According to DFT (r2SCAN), Ho3NSe3 (C2/c) has a nearest neighbours (Ho–N) of 2.22 Å and a nearest neighbours (Ho–Se) of 2.80 Å. According to r2SCAN+U, LiV2P3O11 (C2) has a nearest neighbours (P–O) of 1.50 Å, a nearest neighbours (V–O) of 1.90 Å and a nearest neighbours (Li–O) of 2.09 Å. According to r2SCAN+rVV10, C6H18CoHgN4Sb2Se5 (P-1) has a nearest neighbours (Sb–Se) of 2.56 Å and a nearest neighbours (Hg–Se) of 2.60 Å. According to DFT (r2SCAN), BaMgGe (P63/mmc) has a nearest neighbours (Mg–Ge) of 2.73 Å and a nearest neighbours (Ba–Mg) of 3.63 Å. According to r2SCAN+rVV10, SnHgI2 (R3m) has a nearest neighbours (Sn–I) of 3.18 Å and a nearest neighbours (Hg–I) of 3.84 Å. At the DFT (r2SCAN) level, CdNa6F8 (Fm-3m) shows a nearest neighbours (Cd–F) of 2.20 Å and a nearest neighbours (Na–F) of 2.33 Å. At the DFT (r2SCAN) level, Zn2La3Ca (Pmc2_1) shows a nearest neighbours (La–Zn) of 3.05 Å and a nearest neighbours (Ca–Zn) of 3.18 Å. At the DFT (r2SCAN) level, YPt5Al (P4/mmm) shows a nearest neighbours (Pt–Al) of 2.51 Å and a nearest neighbours (Y–Pt) of 2.85 Å. According to DFT (r2SCAN), AlPtIrMn (I-4m2) has a nearest neighbours (Ir–Al) of 2.66 Å, a nearest neighbours (Mn–Ir) of 2.66 Å and a nearest neighbours (Mn–Pt) of 2.66 Å. At the DFT (r2SCAN) level, Ta4CrMn (P4/mmm) shows a nearest neighbours (Ta–Mn) of 2.66 Å and a nearest neighbours (Ta–Cr) of 2.67 Å. According to DFT (r2SCAN), Au2PdSn (F-43m) has a nearest neighbours (Au–Pd) of 2.86 Å and a nearest neighbours (Au–Sn) of 2.86 Å. According to r2SCAN+U+rVV10, Rb2AgCuBr5 (Cmc21) has a nearest neighbours (Cu–Br) of 2.38 Å, a nearest neighbours (Ag–Br) of 2.74 Å and a nearest neighbours (Rb–Br) of 3.30 Å. At the DFT (r2SCAN) level, CrW2V (P4/mmm) shows a nearest neighbours (W–Cr) of 2.62 Å and a nearest neighbours (V–W) of 2.65 Å. According to DFT (r2SCAN), ULi6S6 (R-3m) has a nearest neighbours (Li–S) of 2.44 Å and a nearest neighbours (U–S) of 2.56 Å. At the DFT (r2SCAN) level, Ba2ScF8 (C2/m) shows a nearest neighbours (F–F) of 1.90 Å, a nearest neighbours (Sc–F) of 1.99 Å and a nearest neighbours (Ba–F) of 2.64 Å. According to DFT (r2SCAN), Al2ZrSi (I4/mmm) has a nearest neighbours (Al–Al) of 2.72 Å and a nearest neighbours (Zr–Si) of 2.72 Å. At the r2SCAN+U level, CuRb2F4 (Cmce) shows a nearest neighbours (Cu–F) of 1.91 Å and a nearest neighbours (Rb–F) of 2.81 Å. According to DFT (r2SCAN), ordered Ba0.5Ca1.5Zn (P4mm) has a nearest neighbours (Ca–Zn) of 3.12 Å and a nearest neighbours (Ba–Zn) of 3.46 Å. According to DFT (r2SCAN), Pd3RhB2 (Pm) has a nearest neighbours (Rh–B) of 2.04 Å and a nearest neighbours (Pd–B) of 2.12 Å. According to r2SCAN+rVV10, ordered Cs0.5Li0.5BCl4 (R-3) has a nearest neighbours (B–Cl) of 1.86 Å, a nearest neighbours (Li–Cl) of 2.61 Å and a nearest neighbours (Cs–Cl) of 3.51 Å. According to DFT (r2SCAN), RuFeMg2Ge2 (Ibam) has a nearest neighbours (Fe–Ge) of 2.49 Å, a nearest neighbours (Ru–Ge) of 2.49 Å and a nearest neighbours (Mg–Ge) of 2.76 Å. According to DFT (r2SCAN), Rb2AuNpO6 (I4/mmm) has a nearest neighbours (Np–O) of 1.85 Å, a nearest neighbours (Au–O) of 1.98 Å and a nearest neighbours (Rb–O) of 2.95 Å. At the r2SCAN+rVV10 level, Ba6SbTe2Br3 (C2/m) shows a nearest neighbours (Ba–Sb) of 3.36 Å, a nearest neighbours (Ba–Br) of 3.41 Å and a nearest neighbours (Ba–Te) of 3.42 Å. According to r2SCAN+U, perovskite NiLaO3 (R-3c) has a nearest neighbours (Ni–O) of 1.95 Å and a nearest neighbours (La–O) of 2.45 Å.